formula & symmetry & system & theory & remark & result \\
\hline
Ge5Te4Se & C2/m & (11-1) surface, ending in half a plane of Ge over Te, from the bulk band edges & r2SCAN+rVV10 & - & surface EA 4.2 eV \\
Pr2Ta2O7Cl2 & C2/m & (40-1) surface, ending in Cl over O, from the bulk band edges & r2SCAN meta-GGA & 4f levels left out & surface EA 3.7 eV \\
tusionite (MnSn(BO3)2) & - & (0001) face, terminated by a half-occupied layer of Mn, with BO3 beneath, from the bulk band edges & HSE06 hybrid DFT & - & surface EA 1.5 eV \\
wurtzite-stannite Cu2MgSiS4(110) surface & - & MgS-terminated, with CuS beneath, from the bulk band edges & r2SCAN meta-GGA & - & surface EA 2.8 eV \\
AlPSe3S(001) surface & P1 & terminated by a half-occupied layer of P, with 2 Se beneath, from the bulk band edges & HSE06 hybrid DFT & - & surface EA 4.2 eV \\
Tl6SCl4(001) surface & P4/mnc & terminated by a half-occupied layer of Cl, with Tl beneath, from the bulk band edges & HSE06 hybrid DFT & - & surface EA 3.4 eV \\
Ag2MgF8(001) surface & P2_1/c & terminated by F (out of AgF), with F, Ag (out of AgF), F, F, Mg, F, F, AgF, F, F, AgF and F beneath, from the bulk band edges & HSE06 hybrid DFT & - & surface EA 8.0 eV \\
Al2SSe2 & Imm2 & (010) surface, 11.3 Å film & HISS & - & surface EA 3.6 eV \\
InGa3Al2As6(100) surface & C2 & film thickness 12.1 Å & r2SCAN meta-GGA & - & surface EA 4.1 eV \\
NbVO4 & C2/m & (010) surface, ending in NbVO4 over NbVO4, from the bulk band edges & r2SCAN+U & - & surface EA 3.6 eV \\
NaAgF2(010) surface & R-3m & film thickness 9.8 Å & HISS+SOC & - & surface EA 2.8 eV \\
NASICON-type calcium titanium phosphate(10-14) surface & - & O-terminated, with Ti2O3, O and PO beneath, from the bulk band edges & HSE06 hybrid DFT & - & surface EA 4.1 eV \\
lithium metaplumbate(010) surface & C2/c & film thickness 4.6 Å & DFT (PBEsol) & - & surface EA 4.3 eV \\
BaPdF5 & C2/c & (100) surface, ending in F over F and BaPdF, from the bulk band edges & r2SCAN meta-GGA & - & surface EA 6.6 eV \\
cadmium iodide & - & sheet & DFT-LDA & - & EA 4.0 eV \\
CsCuF3 & P4/mbm & (100) surface, 12.9 Å film & r2SCAN+rVV10 & - & surface EA 5.7 eV \\